Calculated properties

When MnV2O5 in C2/c is calculated with HSE06, the HSE06 band gap is 1.01 eV. We ran HSE06 on CuWCl6 in R3 and found that its HSE06 band gap is 1.01 eV. When distorted trirutile CrTa2O6 is calculated with HSE06, the HSE06 band gap is 1.23 eV.